First-principles data

RbCeRhS3 in P21/m, #11 was studied in r2SCAN+rVV10, where its cell volume equals 318.2 Å³ and its number of formula units Z equals 2.

CoNiSi4 in C2/m, #12 was studied in PBEsol, where its cell volume (Z = 4) equals 303.4 Å³.

ScHfP2 in I41/amd was studied in PET-OMat-S (machine-learned potential), where its cell volume equals 291.9 Å³, its number of atoms in the cell equals 16 and its volume per atom equals 18.24 Å³.

MnNbO4 in P-1, #2 was studied in r2SCAN, where its cell volume (12 atoms) equals 132.1 Å³.

Within MACE-MPA-0 (machine-learned potential), Ba in Fm-3m is found to have a cell volume (4 atoms) of 253.1 Å³.

Within PBEsol, Sr3CaAu2Zn6 in Pm is found to have a cell volume of 264.1 Å³, a number of formula units Z of 1 and a volume per atom of 22.01 Å³.

Ag in Fm-3m was studied in GFN1-xTB (tight binding), where its cell volume (4 atoms) equals 75.62 Å³.

Within PET-OMat-S (machine-learned potential), TiWRuAg in P4mm, #99 is found to have a cell volume (Z = 1) of 65.18 Å³.

ordered ZrPdSn0.25Ge0.25Si0.5 in Pm, #6 was studied in r2SCAN, where its cell volume (12 atoms) equals 234.1 Å³ and its volume per atom equals 19.51 Å³.

Dy5BS4 in I4/m was studied in r2SCAN, where its cell volume (Z = 2) equals 415.8 Å³.

Within r2SCAN, Pb4HgS2Se3 in R3m, #160 is found to have a cell volume (hexagonal axes, 30 atoms) of 1058 Å³.

Within PBEsol, Co4NiAl5 in P4/m, #83 (remark: doubtful) is found to have a cell volume of 113.5 Å³, a number of atoms in the cell of 10 and a volume per atom of 11.35 Å³.

Within PET-OMAD-S (machine-learned potential), Cu2CdGeTe4 in I-42m, #121 is found to have a cell volume of 450.2 Å³ and a number of formula units Z of 2.

Co7Si4 in P-6m2 was studied in rSCAN (remark: doubtful), where its cell volume (Z = 1) equals 123.7 Å³.

Within HSE06, TiGe3Te8 in P2, #3 is found to have a cell volume of 356.3 Å³ and a number of atoms in the cell of 12.

Within r2SCAN, NaAu3HfTe4 in P-43m is found to have a cell volume (Z = 1) of 279.0 Å³.